| compound | symmetry | system | method | result |
|---|---|---|---|---|
| GeS2 | I-42d | cobalt replacing germanium | hybrid DFT (HSE06) | (0/+) donor level above the valence band 0.03 eV; (0/+) donor level below the conduction band 3.67 eV; (−/0) acceptor level above the valence band 0.91 eV; (−/0) acceptor level below the conduction band 2.79 eV; (2−/−) double acceptor level above the valence band 2.02 eV; (2−/−) double acceptor level below the conduction band 1.68 eV |
| AlAs0.25P0.3125Sb0.4375/InP heterojunction, coherently strained to (001)-oriented InP | - | - | HSE06 + SOC | valence band offset ΔE_v (positive if lower in InP) 0.364 eV; computed E_g(AlAs0.25P0.3125Sb0.4375) 1.409 eV; computed E_g(InP) 1.384 eV |
| PaTbSe4 | C2/m | - | r2SCAN+rVV10 | Pa–Se nearest-neighbor distance 2.73 angstrom; Tb–Se nearest-neighbor distance 2.86 angstrom |
| CsIBr2 | R-3m | - | hybrid DFT (HSE06) | computed energy band gap 3.02 eV |
| Ti6PtZn5 | Cmmm | - | DFT (r2SCAN) | volume 15.4 Å^3/atom |
| Ge6SiO8 | F-43m | - | DFT (PBEsol) | frequency of the lowest Γ-point optical mode (negative values denote imaginary frequencies) -126.4 cm⁻¹ |
| YMg2Ga3 | P-3m1 | - | DFT (r2SCAN) | D(E_F) 0.43 per eV per atom |
| Ga5Y3O12 garnet | - | - | DFT (r2SCAN) | Ga–O nearest-neighbor distance 1.84 angstrom; Y–O nearest-neighbor distance 2.34 angstrom |